Computed values

## Fe₂As₂SbP [C2/m, No. 12]
PBEsol results
volume of the conventional unit cell: 364.8 Å³
number of formula units Z: 4

## germania (GeO₂) [P6₃22, No. 182]
PBE results
volume of the conventional unit cell (12 atoms): 217.9 Å³

## CuPt-ordered InGaAs₂ [R3m, No. 160]
PBEsol results
volume of the conventional unit cell (hexagonal axes): 305.5 Å³
number of atoms in the cell: 12
volume per atom: 25.46 Å³

## LiAsNF [R3m, No. 160]
PBE+D3(BJ) results
volume of the conventional unit cell (hexagonal axes): 145.7 Å³
number of formula units Z: 3
volume per atom: 12.15 Å³

## Ti₆MnGe [Pmmn, No. 59]
r²SCAN results
volume of the conventional unit cell (16 atoms): 263.0 Å³

## Ba₃RuO₅ [P4/mmm, No. 123]
r²SCAN results
volume of the conventional unit cell: 140.3 Å³
number of formula units Z: 1
volume per atom: 15.59 Å³

## VCo₂Cu [Fm-3m, No. 225]
r²SCAN results
volume of the conventional unit cell (Z = 4): 182.4 Å³

## Cu₂TlBSe₄ [I-4, No. 82]
PBEsol results
volume of the conventional unit cell (Z = 2): 329.4 Å³